Calculated properties

formula & space group & system & functional & remark & formation energy [eV/atom] & expt. \\
\hline
Cd4TeS3 & P-43m & - & r2SCAN+rVV10 & - & -0.7 & - \\
Ag2TiInO4 & C2/m & - & hybrid DFT (HSE06) & not the ground state & -1.5 & - \\
CeCoCl6 & P-1 & - & r2SCAN+U+rVV10 & - & -1.7 & - \\
La2CuTi3O10 & I-4m2 & - & DFT (r2SCAN) & - & -3.2 & - \\
CsYSn2Cl8 & P-1 & - & r2SCAN+rVV10 & - & -1.9 & - \\
SnPb3SSe3 & Pmm2 & - & PET-OMat-S (machine-learned potential) & - & -0.5 & - \\
Sc3CrPd12 & P4/mmm & - & DFT (r2SCAN) & - & -0.7 & - \\
Zn4N & Pm-3m & - & MS-PBEl & - & 0.5 & - \\
BaNiF4 & Cmc21 & - & PBE+U & - & -3.3 & - \\
Y15Ga3TeS11 & P1 & - & DFT (r2SCAN) & - & -1.9 & - \\
Y4Hf3Si3O18 & Cm & - & r2SCAN+rVV10 & doubtful: it includes the strain energy of another functional's geometry & -3.6 & - \\
Ce2HfTaN5 & Cmc21 & - & DFT (r2SCAN) & - & -1.7 & - \\
PbNiMo2O8 & P-3m1 & - & r2SCAN+U & - & -1.8 & - \\
Sr2Au4InGa3 & P-4m2 & - & DFT (r2SCAN) & - & -0.6 & - \\
VZrS4 & I-4 & - & PET-OMat-S (machine-learned potential) & - & -0.9 & - \\
C16H10Cu3N7S3 & P1 & - & r2SCAN+rVV10 & - & 0.1 & - \\
MoInO4 & Cmmm & - & DFT (r2SCAN) & - & -2.0 & - \\
Rb2KPuF6 & P21/c & - & r2SCAN+U & - & -3.4 & - \\
Mo2Rh3Ir3 & Pm & - & DFT (r2SCAN) & - & -0.3 & - \\
Au2SnBi & P3m1 & - & DFT (r2SCAN) & - & -0.1 & - \\
NbCo10B3 & Fm-3m & - & DFT (r2SCAN) & - & -0.2 & - \\
YZrPd6 & P4/mmm & - & DFT (r2SCAN) & - & -0.9 & - \\
Ag3BiAl4O12 & Im-3 & - & DFT (r2SCAN) & - & -1.9 & - \\
Sr2Pd3Ge & R-3m & - & DFT (r2SCAN) & - & -0.7 & - \\
V4Si9 & C222 & - & DFT (r2SCAN) & - & -0.3 & - \\
Ce2US5 & Pnma & - & DFT (r2SCAN) & - & -2.2 & - \\
NbAs2 & C2/m & - & DFT (r2SCAN) & - & -0.6 & - \\
TlInSb4 & P6/mmm & superlattice with a 1 + 1 repeat & DFT (PBEsol) & - & 0.1 & - \\
TlNaAg2Se2 & P-3m1 & - & hybrid DFT (HSE06) & - & -0.5 & - \\
cinnabar-type HgO & - & - & HSE06+D3 & - & -0.3 & formation enthalpy -21.4 kcal/mol (hexagonal, 298 K) \\
Ba4SrSn5O15 & R-3m & - & DFT (r2SCAN) & - & -2.5 & - \\
AgAuIn2Te4 & Fmm2 & - & MS2 & doubtful: it includes the strain energy of another functional's geometry & -0.2 & - \\